Computed values

weissbergite (TlSbS2) | the Wannier-Mott model (on r2SCAN's masses and permittivity) | Wannier exciton Bohr radius a_X 20.4 Å | E_b (Wannier-Mott) 0.036 eV
bulk Janus 2H-MoSeS | DFT (r2SCAN) | density 5.67 g/cm^3 | energy relative to competing phases 8 meV/atom | cohesion energy 4.56 eV atom⁻¹
CsTaF6 [R-3m] | DFT-PBE | density 4.26 g/cm^3 | energy relative to competing phases -120 meV/atom | cohesion energy 5.28 eV atom⁻¹
Na2Au [I4/mcm] | optB88-vdW | calculated energy gap 0.00 eV